formula, symmetry, system, theory, remark, result
SrCuZn6, P4/mmm, -, r²SCAN, -, Vzz at the Sr nucleus 1.84 ×10²¹ V/m²; EFG asymmetry parameter η at the Sr site 0.00; unsigned quadrupole coupling constant (QCC) of Sr 13.6 MHz; highest Sr NQR frequency 2.26 MHz; Vzz at the Cu nucleus 1.50 ×10²¹ V/m²; EFG asymmetry parameter η at the Cu site 0.00
monoclinic hafnia, P2₁/c, (C(O)–Vac(O)) defect complex, r²SCAN, C_O–v_O(+6) may not be converged, charge-state transition level (6+/4+) referenced to the VBM 1.56 eV
Fe₂Co₂NiIrAl₂, P-4m2, -, r²SCAN, -, Vzz at the Al nucleus 1.01 ×10²¹ V/m²; EFG asymmetry parameter η at the Al site 0.74; unsigned quadrupole coupling constant (QCC) of Al 3.58 MHz; highest Al NQR frequency 0.989 MHz
YMnC₂, P6₃/mmc, -, r²SCAN, -, interband imaginary permittivity ε″ at 0.5 eV 51; interband imaginary permittivity ε″ at 0.75 eV 14; interband imaginary permittivity ε″ at 1 eV 9.4; interband imaginary permittivity ε″ at 1.25 eV 10; interband imaginary permittivity ε″ at 1.5 eV 7.0; interband imaginary permittivity ε″ at 2 eV 7.0
Zn2AuAlTe4, I-42m, "temperature: 600, bands: hse06, carriers: holes, doping: 19", r2SCAN's bands fitted to HSE06's (with spin-orbit coupling), -, Eg used (HSE06+SOC) 1.46 eV
Zr2NbRh2, Immm, -, HSE, -, calculated energy gap 0.00 eV
Mg₇Co₄CuH₂₄, R3m, -, r²SCAN, -, ρ 3.17 g/cm3; energy relative to the most stable decomposition products 52 meV per atom; cohesive energy per atom 2.72 eV/atom; electronic DOS g(EF) 0.08 per eV per atom
C10H11NO4S, P-1, -, r2SCAN+rVV10, -, unsigned quadrupole coupling constant (QCC) of S 46.5 MHz; highest S NQR frequency 24.4 MHz